{"formula": "HfO2", "sg": "Pca21", "case": "holes", "xc": "PBEsol on HSE06 bands with spin–orbit coupling", "300 K charge-carrier drift mobility parallel to the a-axis [cm² V⁻¹ s⁻¹]": 15, "drift mobility μb along b at T = 300 K [cm² V⁻¹ s⁻¹]": 3.5, "drift mobility along the c axis at 300 K [cm² V⁻¹ s⁻¹]": 6.9}